* BaPtAuAsSb (P4/nmm): PET-OMat-S (machine-learned potential) cell volume 242.6 Å³, number of atoms in the cell 10